Formula, Space group, Theory, Result
Ti2PdSi2, C2/m, r²SCAN, average net Bader charge per Ti atom 1.34 e; average net Bader charge per Pd atom -1.24 e; average net Bader charge per Si atom -0.72 e
lanthanum iridium gold carbide (La₈IrAu₂C), P1̄, r²SCAN, average net Bader charge per La atom 0.99 e; average net Bader charge per Ir atom -2.34 e; average net Bader charge per Au atom -1.80 e; average net Bader charge per C atom -1.97 e
LaY3Al2, Pmc21, r²SCAN, average net Bader charge per La atom 0.69 e; average net Bader charge per Y atom 1.20 e; average net Bader charge per Al atom -2.15 e
TiSnTe2, R-3m, r2SCAN+rVV10, average net Bader charge per Ti atom 1.41 e; average net Bader charge per Sn atom 0.22 e; average net Bader charge per Te atom -0.82 e
TlRa₂Cu₂CmO₇, Pmm2, r2SCAN+U, average net Bader charge per Tl atom 1.37 e; average net Bader charge per Ra atom 1.60 e; average net Bader charge per Cu atom 1.07 e; average QTAIM charge on Cm 2.11 e; average net Bader charge per O atom -1.26 e
holmium ruthenium boride (HoRuB₄), Pbam, r²SCAN, average net Bader charge per Ho atom 1.73 e; average net Bader charge per Ru atom 0.04 e; average net Bader charge per B atom -0.44 e
mercury zinc neptunium oxide (HgZn₂NpO₆), P1̄, r²SCAN, average net Bader charge per Hg atom 1.02 e; average net Bader charge per Zn atom 1.36 e; average net Bader charge per Np atom 2.86 e; average net Bader charge per O atom -1.10 e
intermetallic HfRh, Pnma, r²SCAN, average net Bader charge per Hf atom 1.63 e; average net Bader charge per Rh atom -1.63 e
BrFr₆I₅, C2/m, r2SCAN+rVV10, average net Bader charge per Fr atom 0.82 e; average net Bader charge per I atom -0.82 e; average net Bader charge per Br atom -0.85 e
intermetallic Zr₆CrRu₅, Immm, r²SCAN, average net Bader charge per Zr atom 1.46 e; average net Bader charge per Cr atom -0.40 e; average net Bader charge per Ru atom -1.67 e
L21 Au₂InLu, -, r²SCAN, average net Bader charge per Lu atom 1.75 e; average net Bader charge per Au atom -1.11 e; average net Bader charge per In atom 0.47 e
aluminum telluride (Al₂Te₅), Cmc2₁, r2SCAN+rVV10, average net Bader charge per Al atom 1.96 e; average net Bader charge per Te atom -0.79 e